- Y2LuInO in P4/mmm, tetragonal: DFT (r2SCAN) 300 K lattice-scattering resistivity in the basal plane 41.83 μΩ·cm, phonon-limited resistivity along the c axis at 300 K 43.28 μΩ·cm, electron mean free path at 300 K 4.045 nm
- HfZrMoN3 in P63mc: DFT (r2SCAN) (remark: doubtful) 300 K lattice-scattering resistivity in the basal plane 132.3 μΩ·cm, phonon-limited resistivity along the c axis at 300 K 358.7 μΩ·cm, dimensionless electron–phonon coupling λel-ph 1.511, electron mean free path at 300 K 1.087 nm
- TaPt in P4/mmm, tetragonal: DFT (r2SCAN) 300 K lattice-scattering resistivity in the basal plane 10.14 μΩ·cm, phonon-limited resistivity along the c axis at 300 K 9.593 μΩ·cm, dimensionless electron–phonon coupling λel-ph 0.333, electron mean free path at 300 K 10.11 nm
- Ru3Al5 in P4mm, tetragonal: DFT (r2SCAN) 300 K lattice-scattering resistivity in the basal plane 30.29 μΩ·cm, phonon-limited resistivity along the c axis at 300 K 94.74 μΩ·cm, dimensionless electron–phonon coupling λel-ph 0.893, electron mean free path at 300 K 5.536 nm
- Hf2CAl in R3m, rhombohedral: DFT (r2SCAN) 300 K lattice-scattering resistivity in the basal plane 12.44 μΩ·cm, phonon-limited resistivity along the c axis at 300 K 137.5 μΩ·cm, dimensionless electron–phonon coupling λel-ph 0.232, electron mean free path at 300 K 12.38 nm
- CoPtSi4 in P4/mmm, at 9 GPa: DFT (r2SCAN) 300 K lattice-scattering resistivity in the basal plane 12.88 μΩ·cm, phonon-limited resistivity along the c axis at 300 K 16.47 μΩ·cm, dimensionless electron–phonon coupling λel-ph 0.366, electron mean free path at 300 K 12.26 nm
- Y4RuAg3 in P4/mmm: DFT (r2SCAN) 300 K lattice-scattering resistivity in the basal plane 22.61 μΩ·cm, phonon-limited resistivity along the c axis at 300 K 17.29 μΩ·cm, dimensionless electron–phonon coupling λel-ph 0.349, electron mean free path at 300 K 6.670 nm
- BaYAu2 in P4/mmm: DFT (r2SCAN) 300 K lattice-scattering resistivity in the basal plane 31.01 μΩ·cm, phonon-limited resistivity along the c axis at 300 K 31.24 μΩ·cm, dimensionless electron–phonon coupling λel-ph 0.525, electron mean free path at 300 K 4.539 nm
- Y3ScPt4 in P4/mmm, tetragonal: DFT (r2SCAN) 300 K lattice-scattering resistivity in the basal plane 11.83 μΩ·cm, phonon-limited resistivity along the c axis at 300 K 18.50 μΩ·cm, dimensionless electron–phonon coupling λel-ph 0.392, electron mean free path at 300 K 8.226 nm
- TaPdCu in P-6m2, hexagonal, using the TaNiCu cell parameters: DFT (PBEsol) 300 K lattice-scattering resistivity in the basal plane 14.97 μΩ·cm, phonon-limited resistivity along the c axis at 300 K 10.66 μΩ·cm, dimensionless electron–phonon coupling λel-ph 0.484, electron mean free path at 300 K 6.407 nm